Simulation summary

- Ba2Y3Si2O8F5 (space group Pba2): r2SCAN refractive index for light polarized along the a axis 1.694, refractive index nb (E ∥ b) 1.720, refractive index for light polarized along the c axis 1.682
- Hg3HfS2Cl6 (space group P21/c): r2SCAN+rVV10 ηQ(Hf) 0.34, Vzz(S) -8.60 ×10²¹ V/m², ηQ(S) 0.15
- ordered LuIn0.125Al0.875O3 (space group P-1): PBE0 crystallographic density Dx 8.43 g/cc, E_hull (compound itself excluded from the hull) 45 meV atom⁻¹
- C8H8OS2 (space group P-1): r2SCAN+rVV10 average volume of carbon atoms by Bader partitioning 9.2 Å³, average volume of hydrogen atoms by Bader partitioning 6.5 Å³, average volume of oxygen atoms by Bader partitioning 15.7 Å³, average volume of sulfur atoms by Bader partitioning 25.0 Å³
- Pm-3m ScPd3(100) on I-42m Cu2CdSnS4(001): r2SCAN+rVV10 minimum interfacial distance 2.45 Å, interfacial dipole shift -0.66 eV
- Ga2TiO5 (space group C2/c): r2SCAN specific heat at constant volume at 298 K 0.556 J g⁻¹ K⁻¹
- Na2AgNbSe4 (space group I-42m): r2SCAN shifted to the HSE06 gap calculated excess of the optical onset over the energy gap 0.20 eV, absorption threshold for vertical transitions at α = 10 μm⁻¹ 2.11 eV, absorption coefficient at 589 nm from direct transitions 9.5 per μm, photovoltaic efficiency limit of a 0.5 μm film from direct optical transitions 22.9 %
- EuRh2P2 (space group I4/mmm): r2SCAN Vzz(Eu) -3.49 ×10²¹ V/m², ηQ(Eu) 0.00, Eu NQCC (absolute value) 76.3 MHz, highest nuclear quadrupole resonance frequency of europium 22.9 MHz, Vzz(Rh) -1.35 ×10²¹ V/m², ηQ(Rh) 0.00
- MnCoSi (space group P63/mmc): HSEsol calculated E_gap 0.00 eV
- CrSnF4 (space group C2/c): r2SCAN+U C11 55.0 GPa, C12 22.3 GPa, C13 23.7 GPa, C22 61.1 GPa, C23 19.9 GPa, C33 63.9 GPa
- Sc6WO12 (space group R-3): r2SCAN mean onsite force constant of the scandium atoms 244 N/m, mean onsite force constant of the tungsten atoms 570 N/m, mean onsite force constant of the oxygen atoms 214 N/m
- AgTa4S8 (space group Pm): r2SCAN+rVV10 per-atom electron population of the occupied Ag(4d) states 9.8, EF-referenced center of mass of the occupied Ag 4d partial DOS -4.06 eV, per-atom electron population of the occupied Ta(5d) states 3.9, per-atom electron population of the occupied S(3p) states 4.5, EF-referenced center of mass of the occupied S 3p partial DOS -3.63 eV
- MgPdRh2O6 (space group Cmmm): r2SCAN R at λ = 450 nm 33 %, R at λ = 550 nm 28 %, R at λ = 633 nm 24 %, R at λ = 650 nm 24 %
- Os3IrB4 (space group P-6m2): r2SCAN shear modulus G 188.4 GPa, modulus of elasticity 482 GPa
- MgIn (space group I41/amd): r2SCAN real part of the dielectric function at 633 nm -39, ε2 at 633 nm 27
- CaGa2O(BO3)2 (space group R32): HSE06 calculated E_gap 5.76 eV
- film of cubic LaMg(110) on rhombohedral BaGeF6(11-20): r2SCAN+rVV10 with HSE06 band edges (remark: this method failed a lab check: a barrier's change between two metals on one substrate) Schottky barrier Φn 0.51 eV, Schottky barrier Φp 8.05 eV
- B2 RuGa (space group Pm-3m): r2SCAN with the coupling to phonons linear specific heat coefficient γel (r2SCAN, incl. any SOC correction) 6.21 mJ/(mol K²)
- hexagonal V2AlC(0001) on a hexagonal ScAl3C3(0001) substrate: r2SCAN+rVV10 (remark: this method failed a lab check: work of separation) ideal work of separation (W_sep) 1.56 J/m²
- cubic SrTiO3 (space group Pm-3m), gap: HSE06, wavelength: 589, thickness: 500: r2SCAN with independent particles and HSE06's gap, at 589 nm refractive index n at 589 nm (below the direct band gap) 2.31, birefringence at 589 nm (if below the direct band gap) 0.000
- Ba2Sr2Bi2Se (space group I4/mmm): HSE06 calculated E_gap 0.95 eV
- TlCuThSe3 (space group Cmcm), Mg_Cu defect: DD-RSH-CAM (remark: further charges may be stable) (1+/0) level relative to the valence band maximum 2.30 eV, donor ionization energy (1+/0) 0.04 eV
- CdHg3Zn3Te7 (space group R3m), +2.4% biaxial strain parallel to (0001), zero out-of-plane strain: HSE06 calculated E_gap 0.64 eV
- Na3Mg(CO3)(PO4) (space group P21/m), electrons in the conduction band: HSE06 + SOC Seebeck coefficient (1e+18 cm⁻³ doping, 300 K) -428 μV/K, Seebeck coefficient (1e+19 cm⁻³ doping, 300 K) -235 μV/K, Seebeck coefficient (1e+20 cm⁻³ doping, 300 K) -81 μV/K